DFT results

formula; space group; system; theory; remark; result
Hf2PbC; P63/mmc; +1.5% biaxial strain in the (0001) plane, other dimensions held; r²SCAN; -; "electronic density of states near the Fermi level (within about 0.2 eV) 0.370 states/eV per atom; strain-induced change in total energy 8.357 meV per atom; average in-plane stress (σxx + σyy)/2 (tensile > 0) 4.830 GPa"
Ag2Sb; #225; using the Rh2Sb cell parameters; PBEsol; -; "electronic density of states near the Fermi level (within about 0.2 eV) 0.291 states/eV per atom; average electron speed at the Fermi level 11.56 10⁵ m/s"
MoTaSi2C4; #156; -; LDA; -; electronic density of states near the Fermi level (within about 0.2 eV) 0.447 states/eV per atom
Mo2WSiN2; #99; -; BEEF-vdW; -; electronic density of states near the Fermi level (within about 0.2 eV) 0.454 states/eV per atom
MgPd2Cd; Fm-3m; on the lattice of MgPd2Cu; MVS; -; "electronic density of states near the Fermi level (within about 0.2 eV) 0.355 states/eV per atom; average electron speed at the Fermi level 8.797 10⁵ m/s"
InHgSbSe; #160; using the HgInAsSe cell parameters; LDA; -; electronic density of states near the Fermi level (within about 0.2 eV) 0.041 states/eV per atom
Pt2Fe; #139; -; LDA+SOC; -; "electronic density of states near the Fermi level (within about 0.2 eV) 0.912 states/eV per atom; largest local magnetic moment (spin contribution) 2.725 μB; magnitude of the largest atomic orbital magnetic moment 0.063 μB"
Ti3VCrN5; R3m; +1% biaxial strain in the (0001) plane; MGGAC; -; "electronic density of states near the Fermi level (within about 0.2 eV) 0.429 states/eV per atom; electron spin polarization in an energy window around EF 5.11 %; largest local magnetic moment (spin contribution) 2.481 μB"
Pt2YLa; #38; -; HISS; -; "electronic density of states near the Fermi level (within about 0.2 eV) 0.531 states/eV per atom; average electron speed at the Fermi level 5.572 10⁵ m/s; GH 31.19 GPa; aggregate Young's modulus Y (VRH) 84.45 GPa; Voigt-Reuss-Hill Poisson ratio ν_VRH 0.354; longitudinal sound velocity vl (polycrystalline) 3.578 km s⁻¹"
AlY4Se2; #63; (110) surface plane, film thickness 7.6 Å; WC; -; electronic density of states near the Fermi level (within about 0.2 eV) 0.799 states/eV per atom
RhZnCu4; F-43m; -; vdW-DF-cx; -; electronic density of states near the Fermi level (within about 0.2 eV) 0.443 states/eV per atom
PdAu4Ag3; I4/mmm; +2.4% biaxial strain in the (001) plane; r²SCAN; -; "electronic density of states near the Fermi level (within about 0.2 eV) 0.270 states/eV per atom; strain-induced change in total energy 3.629 meV per atom; average in-plane stress (σxx + σyy)/2 (tensile > 0) 1.279 GPa"
Y2Ti6N; #164; -; r²SCAN; doubtful: the average over energy may be far from the value at the Fermi level itself, and can even change the other way; electronic density of states near the Fermi level (within about 0.2 eV) 1.019 states/eV per atom
CoNi2Ga; P4/mmm; -; r²SCAN+rVV10; -; "electronic density of states near the Fermi level (within about 0.2 eV) 0.578 states/eV per atom; average electron speed at the Fermi level 2.873 10⁵ m/s; electron spin polarization in an energy window around EF -62.89 %; largest local magnetic moment (spin contribution) 1.783 μB"
Zn4Th; #139; -; HSEsol; -; electronic density of states near the Fermi level (within about 0.2 eV) 0.375 states/eV per atom
AlZr; #62; -; LDA; -; electronic density of states near the Fermi level (within about 0.2 eV) 0.484 states/eV per atom
CaMgNi4; F-43m; -; WC; -; electronic density of states near the Fermi level (within about 0.2 eV) 1.074 states/eV per atom
TaHf2Te6; #12; -; LDA; -; electronic density of states near the Fermi level (within about 0.2 eV) 0.460 states/eV per atom
WNbSi2C4; #156; -; PBEsol; -; "electronic density of states near the Fermi level (within about 0.2 eV) 0.353 states/eV per atom; GH 56.85 GPa; aggregate Young's modulus Y (VRH) 157.1 GPa; single-crystal elastic constant C11 367.4 GPa; single-crystal elastic constant C12 123.9 GPa; single-crystal elastic constant C13 141.0 GPa"
NiPt2Co2; #44; under biaxial strain of -0.75% in the (001) plane; PBEsol; -; "electronic density of states near the Fermi level (within about 0.2 eV) 1.124 states/eV per atom; electron spin polarization in an energy window around EF -57.18 %; largest local magnetic moment (spin contribution) 1.787 μB; strain-induced change in total energy 1.593 meV per atom; average in-plane stress (σxx + σyy)/2 (tensile > 0) -2.679 GPa"
GaRh5CoMo; #47; -; r²SCAN; -; electronic density of states near the Fermi level (within about 0.2 eV) 0.643 states/eV per atom
AlB3N3As; #8; -; vdW-DF2; -; electronic density of states near the Fermi level (within about 0.2 eV) 0.081 states/eV per atom
GaHgAg2F6; #12; -; r²SCAN+SOC; -; electronic density of states near the Fermi level (within about 0.2 eV) 0.236 states/eV per atom
Ta2Pd; P4/nmm; -; PBEsol; -; electronic density of states near the Fermi level (within about 0.2 eV) 0.806 states/eV per atom
Zn6Ir; #225; -; HISS; -; electronic density of states near the Fermi level (within about 0.2 eV) 0.210 states/eV per atom
A15 Nb3Pt; Pm-3n; -1% biaxial strain in the (110) plane; HSE12s; -; "electronic density of states near the Fermi level (within about 0.2 eV) 1.015 states/eV per atom; strain-induced change in total energy 3.982 meV per atom; average in-plane stress (σxx + σyy)/2 (tensile > 0) -3.720 GPa"
In2Co4Y2La; #12; -; r²SCAN; doubtful: the average over energy may be far from the value at the Fermi level itself, and can even change the other way; electronic density of states near the Fermi level (within about 0.2 eV) 0.721 states/eV per atom
ScY4; #87; using the La4Sc cell parameters; optPBE-vdW; -; electronic density of states near the Fermi level (within about 0.2 eV) 1.982 states/eV per atom
Al2Zr2TeSe; P4mm; +1% biaxial strain in the (110) plane; revTPSS; -; "electronic density of states near the Fermi level (within about 0.2 eV) 0.674 states/eV per atom; strain-induced change in total energy 1.497 meV per atom; average in-plane stress (σxx + σyy)/2 (tensile > 0) 1.044 GPa"
V5Se2; #139; -; optB88-vdW; -; electronic density of states near the Fermi level (within about 0.2 eV) 1.019 states/eV per atom
Pd8Hf; #139; -; PBEsol; -; "electronic density of states near the Fermi level (within about 0.2 eV) 0.941 states/eV per atom; GH 70.29 GPa; aggregate Young's modulus Y (VRH) 188.8 GPa; single-crystal elastic constant C11 318.1 GPa; single-crystal elastic constant C12 112.0 GPa; single-crystal elastic constant C13 173.9 GPa"
Au2Zr3Hf; #99; -; r²SCAN; -; "electronic density of states near the Fermi level (within about 0.2 eV) 0.413 states/eV per atom; isotropically averaged Drude plasma energy 3.551 eV; intraband plasma energy for polarisation parallel to the basal plane 3.732 eV; Drude plasma energy ħω_p along the c axis 3.160 eV; direction-averaged resistivity scaling figure of merit (ρ0λ) 20.97 10⁻¹⁶ Ω m²; resistivity–mean free path product in the basal plane 19.32 10⁻¹⁶ Ω m²"